First-principles data

1. MgY2Ni9 (R3m, #160): PBEsol+DMFT γ_el 71.56 mJ/(mol K²)
2. AlGa3P3As (Pm): GGA-PBEsol lowest zone-centre optic mode frequency (negative when imaginary) 62.06 cm^-1, mean linear thermal expansivity at 300 K 4.842 ppm/K, Grüneisen γ(300 K) 0.673, C_p at 300 K 175.84 J/(mol K), S at 298.15 K 212.32 J/(mol K)
3. amorphous In0.57Ga0.33Sn0.1Ox: r2SCAN+rVV10 (remark: a learned potential made the glass) vibrational entropy S_vib at 300 K 2.55 k_B per atom, zero-point vibrational energy (ZPVE) 64.6 meV atom⁻¹
4. Sc3AlB (Pm-3m, #221): r2SCAN, harmonic high-to-low edge ratio of the lowest-lying vibrational band gap at the r2SCAN level (1 if no gap opens) 1.07, r2SCAN zero-point vibrational energy 43.6 meV atom⁻¹, r2SCAN vibrational entropy at 298 K 137.5 J/(mol K)
5. Mg3Au5 (Cmmm): r²SCAN energy above the convex hull 13 meV atom⁻¹, cohesive energy (E_coh) 3.28 eV atom⁻¹, density of states at the Fermi energy 0.25 per eV per atom, bare Sommerfeld coefficient 4.80 mJ/(mol K²), ρ 12.62 g/cm³, ΔH_f (incl. SOC) -0.505 eV atom⁻¹
6. Ti2Si (I4/mcm, #140): first-order quasi-harmonic phonons in HSE06 (with r2SCAN's k-mesh correction) HSE06 direction-averaged linear CTE at 300 K 7.4 ppm/K, HSE06 average coefficient of linear thermal expansion between 300 and 1000 K 8.3 ppm/K, thermodynamic Grüneisen parameter at 300 K calculated with the HSE06 hybrid functional 1.46, rate of pressure rise with temperature at constant volume (HSE06, 300 K) 3.44 MPa/K, HSE06 bulk modulus (Reuss average) at 300 K 152.5 GPa, C_p(300 K) from HSE06 65.7 J/(mol K)
7. CsV2S3 (Cmcm, #63): r2SCAN+rVV10 energy above the convex hull 147 meV atom⁻¹, cohesive energy (E_coh) 4.55 eV atom⁻¹, density of states at the Fermi energy 0.18 per eV per atom, bare Sommerfeld coefficient 2.64 mJ/(mol K²), ρ 3.55 g/cm³
8. HfAg2Zn9 (R-3m, #166): r²SCAN energy above the convex hull 66 meV atom⁻¹, cohesive energy (E_coh) 2.17 eV atom⁻¹, density of states at the Fermi energy 0.30 per eV per atom, bare Sommerfeld coefficient 8.4 mJ/(mol K²), ρ 8.98 g/cm³, ΔH_f (incl. SOC) -0.058 eV atom⁻¹
9. M-type LuTaO4 (C2/c): GGA-PBEsol lowest zone-centre optic mode frequency (negative when imaginary) 103.5 cm^-1, mean linear thermal expansivity at 300 K 6.637 ppm/K, Grüneisen γ(300 K) 1.256, C_p at 300 K 115.20 J/(mol K), S at 298.15 K 122.16 J/(mol K)
10. TlBiP2S6 (P2_1, #4): r²SCAN heat capacity C_v at 50 K 81 J/(mol K), heat capacity C_v at 100 K 137 J/(mol K), heat capacity C_v at 200 K 193 J/(mol K), heat capacity C_v at 298 K 217 J/(mol K), heat capacity C_v at 600 K 240 J/(mol K), heat capacity C_v at 1000 K 246 J/(mol K)
11. Dy2O3 (P-3m1): r²SCAN heat capacity C_v at 50 K 21.5 J/(mol K), heat capacity C_v at 100 K 48.5 J/(mol K), heat capacity C_v at 200 K 84.0 J/(mol K), heat capacity C_v at 298 K 101.5 J/(mol K), heat capacity C_v at 600 K 118.0 J/(mol K), heat capacity C_v at 1000 K 122.0 J/(mol K) [measured: Dy2O3 (Ia-3): heat capacity = 116.3 J/(mol K) (298 K)]
12. Mo2Fe3B2 (Cmmm): r²SCAN energy above the convex hull 58 meV atom⁻¹, cohesive energy (E_coh) 5.64 eV atom⁻¹, density of states at the Fermi energy 0.43 per eV per atom, bare Sommerfeld coefficient 7.14 mJ/(mol K²), ρ 8.15 g/cm³
13. CoNi3 (I4/mmm): PBEsol+DMFT γ_el 96.88 mJ/(mol K²)
14. Ti5Ge4 (Pnma, #62): r²SCAN phonon entropy at 50 K 12.6 J/(mol K), phonon entropy at 100 K 62.1 J/(mol K), phonon entropy at 200 K 167.4 J/(mol K), phonon entropy at 298 K 245.7 J/(mol K), phonon entropy at 600 K 395.1 J/(mol K), phonon entropy at 1000 K 507.6 J/(mol K)
15. Ca2TaWO6 (R3, #146): r2SCAN+U phonon entropy at 50 K 14 J/(mol K), phonon entropy at 100 K 56 J/(mol K), phonon entropy at 200 K 144 J/(mol K), phonon entropy at 298 K 216 J/(mol K), phonon entropy at 600 K 369 J/(mol K), phonon entropy at 1000 K 491 J/(mol K)
16. LaYCu6Ga4Rh4O24 (P23, #195), element: Y: r2SCAN, harmonic high-to-low edge ratio of the lowest-lying vibrational band gap at the r2SCAN level (1 if no gap opens) 1.08, r2SCAN zero-point vibrational energy 70.4 meV atom⁻¹, r2SCAN vibrational entropy at 298 K 688 J/(mol K), r2SCAN Y-projected mean phonon frequency ⟨ω⟩ 128 cm^-1, average force constant of the Y atoms from the r2SCAN meta-GGA 99 N/m, one-dimensional root-mean-square displacement of yttrium at 0 K from r2SCAN 0.0404 Å
17. CaFeIrGe2 (F222), I-4m2 order: PBEsol+DMFT γ_el 26.205 mJ/(mol K²)
18. Mn5S6 (C2/m, #12): r²SCAN energy above the convex hull 31 meV atom⁻¹, cohesive energy (E_coh) 4.08 eV atom⁻¹, density of states at the Fermi energy 0.29 per eV per atom, bare Sommerfeld coefficient 7.5 mJ/(mol K²), ρ 3.97 g/cm³
19. Ba3LaY2Te6 (C2/m, #12): r2SCAN+rVV10 energy above the convex hull 30 meV atom⁻¹, cohesive energy (E_coh) 4.74 eV atom⁻¹, density of states at the Fermi energy 0.48 per eV per atom, bare Sommerfeld coefficient 13.7 mJ/(mol K²), ρ 5.79 g/cm³, ΔH_f (incl. SOC) -1.852 eV atom⁻¹
20. Ba2Pd12Bi7 (P-3, #147): r²SCAN energy above the convex hull 32 meV atom⁻¹, cohesive energy (E_coh) 3.73 eV atom⁻¹, density of states at the Fermi energy 0.51 per eV per atom, bare Sommerfeld coefficient 25.0 mJ/(mol K²), ρ 10.73 g/cm³, ΔH_f (incl. SOC) -0.384 eV atom⁻¹
21. CuInO3 (R3m, #160): PBEsol+DMFT γ_el 5.745 mJ/(mol K²)
22. B2 ScCu: r²SCAN phonon entropy at 50 K 8.8 J/(mol K), phonon entropy at 100 K 27.0 J/(mol K), phonon entropy at 200 K 55.0 J/(mol K), phonon entropy at 298 K 73.6 J/(mol K), phonon entropy at 600 K 107.6 J/(mol K), phonon entropy at 1000 K 132.8 J/(mol K)
23. Sn5SeS4 (I4/mmm): r2SCAN+rVV10 energy above the convex hull 88 meV atom⁻¹, cohesive energy (E_coh) 3.66 eV atom⁻¹, density of states at the Fermi energy 0.012 per eV per atom, bare Sommerfeld coefficient 0.3 mJ/(mol K²), ρ 5.38 g/cm³, ΔH_f (incl. SOC) -0.414 eV atom⁻¹
24. Ni2Pt2Zn3 (C2/m, #12): r²SCAN energy above the convex hull 95 meV atom⁻¹, cohesive energy (E_coh) 3.93 eV atom⁻¹, density of states at the Fermi energy 0.55 per eV per atom, bare Sommerfeld coefficient 9.03 mJ/(mol K²), ρ 12.82 g/cm³, ΔH_f (incl. SOC) -0.330 eV atom⁻¹
25. FeCoMn4 (P2_1/m, #11): PBEsol+DMFT γ_el 46.062 mJ/(mol K²)
26. Zr3Rh2CuAl3 (P-62m, #189): r²SCAN energy above the convex hull 7 meV atom⁻¹, cohesive energy (E_coh) 5.51 eV atom⁻¹, density of states at the Fermi energy 0.31 per eV per atom, bare Sommerfeld coefficient 6.57 mJ/(mol K²), ρ 6.79 g/cm³
27. SrIr3Ga2 (P6/mmm, #191): r²SCAN energy above the convex hull 12 meV atom⁻¹, cohesive energy (E_coh) 5.36 eV atom⁻¹, density of states at the Fermi energy 0.55 per eV per atom, bare Sommerfeld coefficient 7.74 mJ/(mol K²), ρ 12.55 g/cm³, ΔH_f (incl. SOC) -0.534 eV atom⁻¹
28. Gd2MnFe2 (Immm, #71), 7.5 GPa: PBEsol+DMFT γ_el 19.920 mJ/(mol K²)
29. La5Si3P (P6_3/mcm, #193): r²SCAN energy above the convex hull 98 meV atom⁻¹, cohesive energy (E_coh) 5.02 eV atom⁻¹, density of states at the Fermi energy 0.06 per eV per atom, bare Sommerfeld coefficient 1.26 mJ/(mol K²), ρ 5.16 g/cm³
30. CuS2F (C222_1, #20): r2SCAN+rVV10 energy above the convex hull 36 meV atom⁻¹, cohesive energy (E_coh) 3.53 eV atom⁻¹, density of states at the Fermi energy 0.12 per eV per atom, bare Sommerfeld coefficient 1.12 mJ/(mol K²), ρ 3.87 g/cm³
31. Ta5Co (P2/m, #10): PBEsol+DMFT γ_el 19.980 mJ/(mol K²)
32. TaNi2Si2 (I4/mmm, #139): PET-OMAD-S (machine-learned potential) lowest zone-centre optic mode frequency (negative when imaginary) 137.7 cm^-1, mean linear thermal expansivity at 300 K 8.521 ppm/K, Grüneisen γ(300 K) 1.827, C_p at 300 K 109.40 J/(mol K), S at 298.15 K 132.00 J/(mol K)